First-principles data

When a La vacancy defect in fergusonite NbLaO4 [C2/c] (in the growth that favours it most) is calculated with r2SCAN with HSE06 band edges, the defect formation energy at mid-gap is 1.91 eV.
We ran r2SCAN on BaSrAuGe3 [Fmmm] and found that its colour parameter L* is 73, its CIE 1976 a* coordinate is -1, its CIE b* is 5 and its metric chroma C*_ab is 5.
We ran DD-r2SCANH with spin-orbit coupling on BaZnO2 [P3121] and found that its calculated E_gap is 4.99 eV.
We ran r2SCAN+rVV10 on Bi3Sn5Zr10 [P-62m] and found that its average formation energy E_f for a vacancy set is 1.21 eV.
We ran r2SCAN on InVCo2 [P4/mmm] and found that its Re ε_r at 633 nm wavelength is 15 and its ε_2 at 633 nm is 28.
We ran r2SCAN+U on V5O10B2 [P2_12_12] and found that its elastic stiffness constant C44 is 26.8 GPa, its elastic stiffness constant C55 is 48.0 GPa and its elastic stiffness constant C66 is 94.3 GPa.
When Hf3Zn2Sn [P4/mmm] is calculated with r2SCAN, the mean atomic volume is 19.0 Å³/atom.
When ScCm(BO3)2 [R-3] is calculated with HSE06, the calculated minimum direct energy gap is 5.99 eV and the calculated electronic band gap E_g with SOC included is 5.57 eV.
We ran r2SCAN on AgPdCa [Imma] and found that its mean atomic volume is 20.1 Å³/atom.
We ran PBEsol+DMFT on Fe6MgP4 [P-6m2] and found that its maximum PM-phase persistent d-shell moment is 0.424 μ_B and its instantaneous d-shell moment (maximum over sites) is 1.734 μ_B.
We ran r2SCAN+rVV10 on 1L arsenene in contact with Pd(110) (remark: the sheet didn't stay whole) and found that its work of separation without relaxation is 3.635 J/m2, its interfacial spacing is 1.658 Å and its work function Φ of the contact is 4.816 eV.
We ran r2SCAN+rVV10 on UO2(O2)·4H2O [C2/c] and found that its m*_h,∥c is 8.6 m₀.
We ran r2SCAN+D3 on amorphous Ga0.08Ge0.15Te0.77 (remark: a learned potential made the glass) and found that its energy of formation per atom is 0.003 eV per atom.
When Ni2CaGeSi [I4mm] is calculated with r2SCAN, the mean net atomic charge of Ca from Bader analysis is 1.40 e, the mean net atomic charge of Ni from Bader analysis is -0.43 e, the mean net atomic charge of Ge from Bader analysis is -0.46 e and the mean net atomic charge of Si from Bader analysis is -0.08 e.
We ran r2SCAN with HSE06 band edges on substitutional F on the O site in ScEr3K4O8 [R-3m] (site 18h at 0.16 0.84 0.56) (remark: further charges may be stable) and found that its E_ZPL (hole capture, initial charge 0) is 4.76 eV, its relaxation energy E_rel (hole capture, initial charge 0) is 1.23 eV, its avg. phonon energy (h⁺ capture at q = 0) is 55 meV, its lower bound on the HR factor for hole capture at charge 0 is 22.5, its ΔE_b (classical, nonradiative hole capture, q = 0) is 2.54 eV and its emission maximum assuming radiative hole capture by a center of charge 0 is 3.53 eV.
When ordered Cd0.5Zn0.5SiP2 [I-4] (at 300 K) is calculated with r2SCAN, the 50% thermal conductivity accumulation frequency at 100 nm grain size is 65 cm⁻¹ and the 90% thermal conductivity accumulation frequency at 100 nm grain size is 199 cm⁻¹.
We ran r2SCAN with HSE06 band edges on substitutional In on the Cd site in Ga4CdP4S [R3m] (remark: further charges may be stable) and found that its (1+/1−) defect level above the top of the valence band is 1.98 eV and its (1+/1−) defect level below the bottom of the conduction band is 0.38 eV.
When ordered ScSi0.5Ge0.5Se3 [R3] (-4.5% biaxial strain in the (0001) plane, other dimensions held) is calculated with HSE06+D3(BJ), the lowest q = 0 optical phonon frequency ν_opt (minus sign if imaginary) is 96.78 cm⁻¹.
We ran r2SCAN+rVV10 on AgAuBi6 [R-3] and found that its average atomic basin volume of silver from Bader analysis is 22.6 Å^3, its average atomic basin volume of gold from Bader analysis is 25.7 Å^3 and its average atomic basin volume of bismuth from Bader analysis is 30.0 Å^3.
When VSbF10 [P-1] is calculated with r2SCAN+rVV10, the average atomic basin volume of vanadium from Bader analysis is 6.0 Å^3, the average atomic basin volume of antimony from Bader analysis is 8.3 Å^3 and the average atomic basin volume of fluorine from Bader analysis is 14.7 Å^3.
When SrFeF5 [Cm] is calculated with r2SCAN+U, the magnetization M is 0.00 Bohr magnetons per atom.
When SnP3 deposited on Ge(100) is calculated with r2SCAN with HSE06 band edges (remark: this method failed its lab check), the n-SBH is 0.37 eV and the p-SBH is 0.28 eV.
When ScMg2Au4Zn [R-3m] is calculated with r2SCAN, the 3d orbital population per Sc atom (occupied states) is 2.0, the occupied Sc 3d band centre relative to E_F is -2.65 eV, the 5d orbital population per Au atom (occupied states) is 9.7, the occupied Au 5d band centre relative to E_F is -5.11 eV, the 3d orbital population per Zn atom (occupied states) is 10 and the occupied Zn 3d band centre relative to E_F is -7.70 eV.
When ZnPdYGe2 [I-4m2] is calculated with r2SCAN, the EFG V_zz (Zn) is -1.14 ×10²¹ V/m², the η_Q(Zn) is 0.00, the Zn quadrupolar coupling magnitude is 3.35 MHz, the highest-frequency Zn NQR line is 1.00 MHz, the EFG V_zz (Ge) is 5.85 ×10²¹ V/m² and the η_Q(Ge) is 0.31.